r²SCAN run on YBiSn2O7 [Imma] finished: per-atom electron population of the occupied Y(4d) states = 1.1, band center ε_4d − E_VBM of occupied Y states = -2.79 eV, per-atom electron population of the occupied Bi(6s) states = 1.9, band center ε_6s − E_VBM of occupied Bi states = -8.04 eV, per-atom electron population of the occupied Bi(6p) states = 1.2, band center ε_6p − E_VBM of occupied Bi states = -3.70 eV
r²SCAN run on La2Rh4ZnSi3 [P-4m2] finished: per-atom electron population of the occupied La(5d) states = 2.2, barycentre of the filled part of the La 5d band referenced to the Fermi energy = -2.88 eV, per-atom electron population of the occupied La(4f) states = 0.2, barycentre of the filled part of the La 4f band referenced to the Fermi energy = -2.09 eV, per-atom electron population of the occupied Rh(4d) states = 8.4, barycentre of the filled part of the Rh 4d band referenced to the Fermi energy = -2.96 eV
r²SCAN+rVV10 run on Cs2ReBrCl5 [#107] finished: per-atom electron population of the occupied Cs(5p) states = 6.0, band center ε_5p − E_VBM of occupied Cs states = -6.96 eV, per-atom electron population of the occupied Re(5d) states = 5.0, band center ε_5d − E_VBM of occupied Re states = -2.92 eV, per-atom electron population of the occupied Br(4p) states = 5.4, band center ε_4p − E_VBM of occupied Br states = -2.06 eV
r²SCAN+rVV10 run on C22H19NOSe [#1] finished: per-atom electron population of the occupied C(2p) states = 2.8, band center ε_2p − E_VBM of occupied C states = -5.04 eV, per-atom electron population of the occupied H(1s) states = 0.7, band center ε_1s − E_VBM of occupied H states = -5.92 eV, per-atom electron population of the occupied O(2p) states = 4.6, band center ε_2p − E_VBM of occupied O states = -4.01 eV
r²SCAN+U run on NiMn3Am4O12 [#2] finished: per-atom electron population of the occupied Ni(3d) states = 8.2, barycentre of the filled part of the Ni 3d band referenced to the Fermi energy = -4.34 eV, per-atom electron population of the occupied Mn(3d) states = 4.9, barycentre of the filled part of the Mn 3d band referenced to the Fermi energy = -4.83 eV, per-atom electron population of the occupied Am(6d) states = 1.1, barycentre of the filled part of the Am 6d band referenced to the Fermi energy = -4.87 eV
r²SCAN run on Mn5Sb4 [#87] finished: per-atom electron population of the occupied Mn(3d) states = 5.6, barycentre of the filled part of the Mn 3d band referenced to the Fermi energy = -3.48 eV, per-atom electron population of the occupied Sb(5s) states = 1.8, barycentre of the filled part of the Sb 5s band referenced to the Fermi energy = -9.58 eV, per-atom electron population of the occupied Sb(5p) states = 3.9, barycentre of the filled part of the Sb 5p band referenced to the Fermi energy = -3.05 eV
r²SCAN+U run on MnCr2AsO8 [#65] finished: per-atom electron population of the occupied Mn(3d) states = 4.8, barycentre of the filled part of the Mn 3d band referenced to the Fermi energy = -4.85 eV, per-atom electron population of the occupied Cr(3d) states = 4.0, barycentre of the filled part of the Cr 3d band referenced to the Fermi energy = -2.97 eV, per-atom electron population of the occupied As(4s) states = 0.6, barycentre of the filled part of the As 4s band referenced to the Fermi energy = -10.72 eV
r²SCAN+U run on PbCo2SbO6 [R3] finished: per-atom electron population of the occupied Sb(5s) states = 0.7, band center ε_5s − E_VBM of occupied Sb states = -8.26 eV, per-atom electron population of the occupied Sb(5p) states = 1.1, band center ε_5p − E_VBM of occupied Sb states = -5.15 eV, per-atom electron population of the occupied O(2p) states = 5.0, band center ε_2p − E_VBM of occupied O states = -3.23 eV